compound & space group & case & method & remark & result \\
\hline
tetragonal strontium tin oxide & I4/mcm & Sn-on-Sr antisite (Sn_Sr) & DD-RSH-CAM & further charges may be stable & transition level above valence band (+2/0) 3.07 eV; transition level below conduction band (+2/0) 1.75 eV \\
β-zirconium nitride bromide & - & Se incorporated on the Br sublattice (Se_Br) & DFT-HSE06 & further charges may be stable & transition level above valence band (0/-1) 0.57 eV; transition level below conduction band (0/-1) 1.79 eV \\
Li2ScIO6 & R3 & Mg incorporated on the Sc sublattice (Mg_Sc) & DFT-HSE06 & further charges may be stable & transition level above valence band (+1/0) 0.50 eV; transition level below conduction band (+1/0) 4.16 eV; transition level above valence band (0/-1) 0.87 eV; transition level below conduction band (0/-1) 3.79 eV \\
Ba2SrWO6 & R-3 & N incorporated on the O sublattice (N_O) & DFT-HSE06 & - & transition level above valence band (+3/+2) 1.00 eV; transition level below conduction band (+3/+2) 3.43 eV; transition level above valence band (+2/+1) 1.87 eV; transition level below conduction band (+2/+1) 2.57 eV; transition level above valence band (+1/-1) 2.14 eV; transition level below conduction band (+1/-1) 2.30 eV \\